DFT results

* tetragonal La2CdSi2 [#127]: r2SCAN+rVV10 volume of the unit cell 250.2 Å³, number of atoms in the cell 10, volume per atom 25.02 Å³
* CdHg3Se4 [Cm]: DFT-PBEsol volume of the unit cell 459.0 Å³, number of formula units Z 2
* monoclinic KGeI3 [#4]: r2SCAN+rVV10 volume of the unit cell 372.1 Å³, number of formula units Z 2
* hexagonal TaSnSe2 [#187]: rev-vdW-DF2 volume of the unit cell (4 atoms) 96.55 Å³
* hexagonal TaN [#194]: DFT-PBE volume of the unit cell (8 atoms) 87.56 Å³
* YbCd2P2 [P-3m1]: DFT-r2SCAN volume of the unit cell (Z = 1) 109.1 Å³
* Zn2Ge5N8 [P-42m]: DFT-HSE06 volume of the unit cell 172.9 Å³, number of formula units Z 1
* TaRuRh2 [P4/mmm]: BEEF-vdW volume of the unit cell (4 atoms) 59.61 Å³
* C40 TaSi2 [#180]: PET-OMAD-S (machine-learned potential) volume of the unit cell 128.8 Å³, number of formula units Z 3, volume per atom 14.31 Å³
* ZnSbAs [R3m]: rev-vdW-DF2 volume of the unit cell (hexagonal axes, Z = 3) 200.7 Å³, volume per atom 22.30 Å³
* trigonal In5AlP5As [#156]: PET-OMAD-S (machine-learned potential) volume of the unit cell (Z = 1) 299.7 Å³
* Li14Si3B3 [Pm]: DFT-PBE volume of the unit cell 288.0 Å³, number of formula units Z 1
* tetragonal CsAlTe2 [#140]: DFT-r2SCAN volume of the unit cell (Z = 4) 608.4 Å³
* W3Ir [Pm-3n]: optB88-vdW volume of the unit cell 125.9 Å³, number of formula units Z 2
* tetragonal Cd2MnTe3 [#119]: HSEsol volume of the unit cell (12 atoms) 396.4 Å³
* monoclinic Bi2TeO6 [#15]: DFT-HSE06 volume of the unit cell (36 atoms) 580.0 Å³, volume per atom 16.11 Å³